Crystal	Space group	Theory	Average atomic basin volume of rubidium from Bader analysis [Å3]	Average atomic basin volume of magnesium from Bader analysis [Å3]	Average atomic basin volume of antimony from Bader analysis [Å3]
Mg5 Rb2 Sb4	Cmcm	r2SCAN+rVV10	29.7	7.9	58.7